{"compound": "tetragonal NaLiCuPS4", "space_group": "I-4", "method": "DFT-PBEsol", "volume of the conventional unit cell [Å³]": 306.6, "number of formula units Z": 2}
{"compound": "zinc-blende BeSe", "space_group": "F-43m", "method": "r2SCAN+rVV10", "unit cell volume [Å³]": 137.3, "number of atoms in the cell": 8, "volume per atom [Å³]": 17.16}
{"compound": "rhombohedral Ti3Nb9AlSb3", "space_group": "R3", "method": "r2SCAN+rVV10", "unit-cell volume (hexagonal axes) [Å³]": 858.2, "number of atoms in the cell": 48}
{"compound": "tetragonal Co", "space_group": "I4/mmm", "method": "DFT-PBEsol", "unit cell volume [Å³]": 21.12, "number of atoms in the cell": 2, "volume per atom [Å³]": 10.56}
{"compound": "trigonal SiC", "space_group": "P3m1", "method": "SevenNet-l3i5 (machine-learned potential)", "unit cell volume [Å³]": 62.17, "number of formula units Z": 3}
{"compound": "hexagonal SrHgPb", "space_group": "P6_3mc", "method": "DFT-PBEsol", "cell volume V [Å³]": 176.4, "number of formula units Z": 2, "volume per atom [Å³]": 29.39}
{"compound": "trigonal Ni2Cu7", "space_group": "P-31m", "method": "DFT-PBEsol", "conventional cell volume [Å³]": 99.40, "number of atoms in the cell": 9}
{"compound": "orthorhombic Ta3VN3", "space_group": "Fmm2", "method": "DFT-r2SCAN", "cell volume (Z = 4) [Å³]": 317.3, "volume per atom [Å³]": 11.33}